First-principles data

- ZrTiVN3 in P-3m1, #164, P-3m1-type order, 33% pairs of dissimilar atoms: DFT (PBEsol) V/N 9.8 Å3/atom
- tetragonal Ba2ZrO4(001)/tetragonal ZrO2(001): r²SCAN+rVV10 work of separation (WoS) 0.371 J m-2, minimum interfacial distance 2.89 angstrom, interface dipole Δ -0.687 eV
- ScFe2Rh4Hg2H in I4/mmm: r2SCAN meta-GGA ρ 11.02 g/cc, atomization energy per atom 4.14 eV per atom, density of states at the Fermi level 0.239 per eV per atom
- GdTiO3 in Pnma, #62: r²SCAN+U energy above the ground-state hull 0.0 meV atom⁻¹, ρ 7.09 g/cc
- molybdenite (molybdenum disulfide) in P63/mmc, #194, molybdenum-site platinum (PtMo), at the chemical potential limit most favorable to the defect: r²SCAN+rVV10 with HSE06 band edges defect formation energy ΔH_D,q (q = +2, E_F = E_V) 3.65 eV, defect formation energy ΔH_D,q (q = +1, E_F = E_V) 3.24 eV, defect formation energy ΔH_D,q (q = 0, E_F = E_V) 3.38 eV, defect formation energy ΔH_D,q (q = -1, E_F = E_V) 4.10 eV, defect formation energy ΔH_D,q (q = -2, E_F = E_V) 5.44 eV
- half-Heusler HfCoSb in F-43m, #216: r²SCAN+D3 compression modulus 158 GPa
- SnV3S6 in P63/mcm, #193: r2SCAN meta-GGA (remark: With all its spins parallel, the crystal lies 27 meV per spin above this order in r2SCAN, which is far less than in the model. So its spins don't follow the model, and none of these values can be relied on) T_CW -724 K
- monoclinic double perovskite strontium yttrium niobate: r²SCAN with spin–orbit coupling spin splitting of the valence band 0.00 meV, valence-band spin-splitting coefficient α 0.00 eV Å, CB spin splitting 0.00 meV, spin-splitting strength α in the conduction band 0.00 eV Å